First-principles data

KPbIrH6 in P3m1, neutral K vacancy, 72-atom cell / AM05 (remark: doubtful: the moment doesn't fit the electron count, so bands are partly filled on this k-mesh) / net spin moment of the cell: 0.590 μB / largest spin moment on one atom: 0.095 μB
InAlN2 in P3m1, neutral N vacancy (next to 3 Al and 1 In), 36-atom cell / MS0 (remark: doubtful) / net spin moment of the cell: 0.479 μB / largest spin moment on one atom: 0.016 μB
Hf2CN4 in P-3m1, Bi substituting for Hf, 1 in 8 / LAK / net spin moment of the cell: 1 μB / largest spin moment on one atom: 0.133 μB
Zn2SiO4-V in Imma, Co substituting for Si, 1 in 4 / DFT (PBEsol) / net spin moment of the cell: 5 μB / largest spin moment on one atom: 2.852 μB
Na2SVO4F3 in #2, neutral vanadium-on-sulfur antisite, 44-atom simulation cell / r2SCAN+D3(BJ) / net spin moment of the cell: 7 μB / largest spin moment on one atom: 1.593 μB
CeCu2In in #225, neutral copper-on-cerium antisite, 32-atom simulation cell / BEEF-vdW (remark: doubtful) / net spin moment of the cell: 4.853 μB
Zr2N2Se in #194, silicon-for-nitrogen substitution, on 1 of 16 sublattice sites / DD-r2SCANH (remark: doubtful) / net spin moment of the cell: 1 μB
wolframite-type ScTaO4, manganese-for-tantalum substitution, on 1 of 8 sublattice sites / r2SCAN meta-GGA / net spin moment of the cell: 2 μB / largest spin moment on one atom: 2.038 μB